First-principles data

Crystal & Symmetry & Functional & Result \\
\hline
BaAgScTe$_3$ & P2$_1$/m, monoclinic & r²SCAN+rVV10 & shear modulus 19.4 GPa; Young's modulus 49.8 GPa; Poisson ratio 0.29; density 6.01 g/cm³; hydrostatic bulk modulus 36.6 GPa; universal anisotropy index 1.9 \\
orthorhombic Y2TiO5 & Pnma & r2SCAN meta-GGA & shear modulus 71.5 GPa; Young's modulus 185 GPa; Poisson ratio 0.29; density 4.74 g/cm³; hydrostatic bulk modulus 147 GPa; universal anisotropy index 0.22 \\
arsenopyrite-type FeAsTe & - & r2SCAN meta-GGA & shear modulus 99 GPa; Young's modulus 232 GPa \\
Ca3Ni2Sn4 & C2/m & r2SCAN meta-GGA & shear modulus 28.9 GPa; Young's modulus 74.5 GPa; Poisson ratio 0.29; density 5.52 g/cm³; hydrostatic bulk modulus 58.0 GPa; universal anisotropy index 0.43 \\
Sc$_2$Pt & Pnma, orthorhombic & r2SCAN meta-GGA & shear modulus 29 GPa; Young's modulus 78 GPa \\
HfNbMnFe3 & R3m & r2SCAN meta-GGA & shear modulus 99 GPa; Young's modulus 243 GPa \\
Li$_2$VO$_2$(PO$_4$) & Pna2$_1$, orthorhombic & r2SCAN meta-GGA & shear modulus 44.5 GPa; Young's modulus 110 GPa; Poisson ratio 0.23; density 3.14 g/cm³; hydrostatic bulk modulus 67.5 GPa; universal anisotropy index 0.30 \\
Ba$_2$Ag$_2$HfSe$_5$ & C2/m, monoclinic & r²SCAN+rVV10 & shear modulus 25.3 GPa; Young's modulus 66.2 GPa; Poisson ratio 0.31; density 6.71 g/cm³; hydrostatic bulk modulus 56.8 GPa; universal anisotropy index 1.2 \\
Be$_{15}$SiB$_2$C$_6$ & Pmmn, orthorhombic & r2SCAN meta-GGA & shear modulus 222 GPa; Young's modulus 482 GPa \\
LuGaBr & P-3m1, trigonal & r2SCAN meta-GGA & shear modulus 17 GPa; Young's modulus 42 GPa \\
Sr3Rh2O6 & R-3c & r2SCAN meta-GGA & shear modulus 62.7 GPa; Young's modulus 161 GPa; Poisson ratio 0.29; density 6.34 g/cm³; hydrostatic bulk modulus 126 GPa; universal anisotropy index 0.42 \\
SrNdMnRuO$_6$ & P2$_1$, monoclinic & r²SCAN+U & shear modulus 64 GPa; Young's modulus 170 GPa \\